Formula; Symmetry; Theory; Result
TaNb12Ir3; Pmmm; DFT (r2SCAN); "imaginary part of the dielectric constant due to interband transitions at 3 eV 20; imaginary part of the dielectric constant due to interband transitions at 5 eV 13"
Sb1 Sn2 Zr8; C2/m, No. 12; DFT (r2SCAN); "imaginary part of the dielectric constant due to interband transitions at 3 eV 15; imaginary part of the dielectric constant due to interband transitions at 5 eV 9.6"
Ga3 Rh4 Si1; I4/mmm, No. 139; DFT (r2SCAN); "imaginary part of the dielectric constant due to interband transitions at 3 eV 13; imaginary part of the dielectric constant due to interband transitions at 5 eV 6.0"
ZrTiW4; F-43m; DFT (r2SCAN); "imaginary part of the dielectric constant due to interband transitions at 3 eV 20; imaginary part of the dielectric constant due to interband transitions at 5 eV 14"
Cu8 Mg1 Zn2; Immm, No. 71; DFT (r2SCAN); "imaginary part of the dielectric constant due to interband transitions at 0.5 eV 134; imaginary part of the dielectric constant due to interband transitions at 0.75 eV 57; imaginary part of the dielectric constant due to interband transitions at 1 eV 28; imaginary part of the dielectric constant due to interband transitions at 1.25 eV 15; imaginary part of the dielectric constant due to interband transitions at 1.5 eV 8.1; imaginary part of the dielectric constant due to interband transitions at 2 eV 4.4"
B1 Cu1 Ti1; Cmcm, No. 63; DFT (r2SCAN); "imaginary part of the dielectric constant due to interband transitions at 0.5 eV 18; imaginary part of the dielectric constant due to interband transitions at 0.75 eV 17; imaginary part of the dielectric constant due to interband transitions at 1 eV 19; imaginary part of the dielectric constant due to interband transitions at 1.25 eV 23; imaginary part of the dielectric constant due to interband transitions at 1.5 eV 22; imaginary part of the dielectric constant due to interband transitions at 2 eV 20"
Co1 La3 Zn1; C2/m, No. 12; DFT (r2SCAN); "imaginary part of the dielectric constant due to interband transitions at 0.5 eV 77; imaginary part of the dielectric constant due to interband transitions at 0.75 eV 60; imaginary part of the dielectric constant due to interband transitions at 1 eV 50; imaginary part of the dielectric constant due to interband transitions at 1.25 eV 38; imaginary part of the dielectric constant due to interband transitions at 1.5 eV 29; imaginary part of the dielectric constant due to interband transitions at 2 eV 23"
Ag3 In2 Mg4; C2/m, No. 12; DFT (r2SCAN); "imaginary part of the dielectric constant due to interband transitions at 3 eV 7.4; imaginary part of the dielectric constant due to interband transitions at 5 eV 1.9"
Ca1 Ga2 Ni1 Ru1; I-4m2, No. 119; DFT (r2SCAN); "imaginary part of the dielectric constant due to interband transitions at 0.5 eV 33; imaginary part of the dielectric constant due to interband transitions at 0.75 eV 30; imaginary part of the dielectric constant due to interband transitions at 1 eV 49; imaginary part of the dielectric constant due to interband transitions at 1.25 eV 38; imaginary part of the dielectric constant due to interband transitions at 1.5 eV 26; imaginary part of the dielectric constant due to interband transitions at 2 eV 17"
CuAg2Au; I4/mmm; DFT (r2SCAN); "imaginary part of the dielectric constant due to interband transitions at 3 eV 5.1; imaginary part of the dielectric constant due to interband transitions at 5 eV 4.4"
As1 Ni2 Zn1; P21/c, No. 14; DFT (r2SCAN); "imaginary part of the dielectric constant due to interband transitions at 0.5 eV 60; imaginary part of the dielectric constant due to interband transitions at 0.75 eV 47; imaginary part of the dielectric constant due to interband transitions at 1 eV 34; imaginary part of the dielectric constant due to interband transitions at 1.25 eV 26; imaginary part of the dielectric constant due to interband transitions at 1.5 eV 26; imaginary part of the dielectric constant due to interband transitions at 2 eV 19"
ZrPdZn2; Cmcm; DFT (r2SCAN); "imaginary part of the dielectric constant due to interband transitions at 0.5 eV 78; imaginary part of the dielectric constant due to interband transitions at 0.75 eV 47; imaginary part of the dielectric constant due to interband transitions at 1 eV 38; imaginary part of the dielectric constant due to interband transitions at 1.25 eV 29; imaginary part of the dielectric constant due to interband transitions at 1.5 eV 23; imaginary part of the dielectric constant due to interband transitions at 2 eV 20"
Ni6 Si2 Y3; Im-3m, No. 229; DFT (r2SCAN); "imaginary part of the dielectric constant due to interband transitions at 3 eV 12; imaginary part of the dielectric constant due to interband transitions at 5 eV 6.9"
Ba3 Sc1 Se8 Y3; R-3m, No. 166; r²SCAN+rVV10; "imaginary part of the dielectric constant due to interband transitions at 3 eV 0.56; imaginary part of the dielectric constant due to interband transitions at 5 eV 7.3"
Au2 Pd1 Sr5; I4/mcm, No. 140; DFT (r2SCAN); "imaginary part of the dielectric constant due to interband transitions at 0.5 eV 49; imaginary part of the dielectric constant due to interband transitions at 0.75 eV 41; imaginary part of the dielectric constant due to interband transitions at 1 eV 40; imaginary part of the dielectric constant due to interband transitions at 1.25 eV 26; imaginary part of the dielectric constant due to interband transitions at 1.5 eV 21; imaginary part of the dielectric constant due to interband transitions at 2 eV 8.4"
Ba1 Ge1 Pt1; Pnma, No. 62; DFT (r2SCAN); "imaginary part of the dielectric constant due to interband transitions at 0.5 eV 24; imaginary part of the dielectric constant due to interband transitions at 0.75 eV 27; imaginary part of the dielectric constant due to interband transitions at 1 eV 30; imaginary part of the dielectric constant due to interband transitions at 1.25 eV 34; imaginary part of the dielectric constant due to interband transitions at 1.5 eV 20; imaginary part of the dielectric constant due to interband transitions at 2 eV 13"